KBa2CeF8 in I-4m2 by r2SCAN+U => distance to the convex hull 15 meV atom⁻¹, theoretical density 4.57 g/cm^3
Ca2AlTaO6 in P4mm by r2SCAN => distance to the convex hull 105 meV atom⁻¹, atomisation energy per atom 6.54 eV atom⁻¹, theoretical density 5.59 g/cm^3, ΔE_f with SOC -3.259 eV atom⁻¹
ordered LaGa0.125Al0.875O3 in Pm-3m by r2SCAN => distance to the convex hull 8 meV atom⁻¹, atomisation energy per atom 6.72 eV atom⁻¹, theoretical density 6.64 g/cm^3
Rb3Ac(BO3)2 in P-3m1 by r2SCAN => distance to the convex hull 0.0 meV atom⁻¹, atomisation energy per atom 5.54 eV atom⁻¹, theoretical density 4.68 g/cm^3, ΔE_f with SOC -2.611 eV atom⁻¹
CaV2O2F8 in C2/m by r2SCAN+rVV10 => distance to the convex hull 0.0 meV atom⁻¹, atomisation energy per atom 5.16 eV atom⁻¹, theoretical density 3.09 g/cm^3
KZnP3O9 in R3 by r2SCAN => distance to the convex hull 0.0 meV atom⁻¹, atomisation energy per atom 5.03 eV atom⁻¹, theoretical density 2.72 g/cm^3
Ca2SnVO6 in P21/c by r2SCAN+U => distance to the convex hull 28 meV atom⁻¹, theoretical density 4.95 g/cm^3, ΔE_f with SOC -2.737 eV atom⁻¹
Rb4Tl3AgCl8 in R-3m by r2SCAN+rVV10 => distance to the convex hull 54 meV atom⁻¹, atomisation energy per atom 3.13 eV atom⁻¹, theoretical density 4.39 g/cm^3, ΔE_f with SOC -1.597 eV atom⁻¹
BaSrTiSe4 in P2_1/m by r2SCAN+rVV10 => distance to the convex hull 19 meV atom⁻¹, atomisation energy per atom 4.77 eV atom⁻¹, theoretical density 4.67 g/cm^3
iridium(III) selenide (Ir2Se3) in R-3c by r2SCAN => distance to the convex hull 47 meV atom⁻¹, atomisation energy per atom 4.69 eV atom⁻¹, theoretical density 10.81 g/cm^3, ΔE_f with SOC -0.320 eV atom⁻¹
Ca2ScGaSe5 in Cmc2_1 by r2SCAN => distance to the convex hull 36 meV atom⁻¹, atomisation energy per atom 4.37 eV atom⁻¹, theoretical density 4.50 g/cm^3
ordered La2Se0.5S2.5 in Immm by r2SCAN+rVV10 => distance to the convex hull 107 meV atom⁻¹, atomisation energy per atom 5.91 eV atom⁻¹, theoretical density 4.59 g/cm^3
RaAl2(CO3)2(OH)4·3H2O in P-1 by r2SCAN+rVV10 => distance to the convex hull 0.0 meV atom⁻¹, atomisation energy per atom 4.82 eV atom⁻¹, theoretical density 3.45 g/cm^3, ΔE_f with SOC -1.787 eV atom⁻¹
C7H2BrF4NO in P-1 by r2SCAN+rVV10 => distance to the convex hull 397 meV atom⁻¹, atomisation energy per atom 4.94 eV atom⁻¹, theoretical density 2.44 g/cm^3
PbZnP2O7 in P2_1/c by r2SCAN => distance to the convex hull 0.0 meV atom⁻¹, atomisation energy per atom 4.99 eV atom⁻¹, theoretical density 5.21 g/cm^3, ΔE_f with SOC -2.145 eV atom⁻¹
Sr3ZrTi2O9 in C2/m by r2SCAN => distance to the convex hull 17 meV atom⁻¹, atomisation energy per atom 6.55 eV atom⁻¹, theoretical density 5.22 g/cm^3